With DFT-r2SCAN, we obtain for TlAg<sub>2</sub>GaS<sub>4</sub> (#82) a formation energy of -0.4 eV atom⁻¹. With DFT-r2SCAN, we obtain for Cr4Al (R-3m) a formation energy of -0.1 eV atom⁻¹.